zinc-blende MnN / DFT (PBEsol) / mean atomic volume 9.3 A^3/atom
triclinic KTaSiS<sub>5</sub> (P-1) / r2SCAN meta-GGA / mean atomic volume 24.5 A^3/atom